Computed values

compound	symmetry	method	plasma frequency [eV]	rms Fermi velocity [×10⁵ m/s]	resistivity times mean free path [×10⁻¹⁶ Ω m²]	lowest plasma frequency [eV]	highest plasma frequency [eV]	resistivity times mean free path along best axis [×10⁻¹⁶ Ω m²]
CoNbTe2	Cmce	r2SCAN+rVV10	1.65	2.04	41.8	0.72	2.12	28.7
HgGeSb₂	I4̄2d, #122	r2SCAN+rVV10	0.46	3.48	884	0.45	0.46	865
La₅Mg₂Sn	I4/mmm, #139	DFT (r2SCAN)	2.56	2.85	22.9	2.15	3.22	15.1
MnP-type ZrTe	Pnma	DFT (r2SCAN)	1.97	3.10	42.3	1.66	2.19	33.2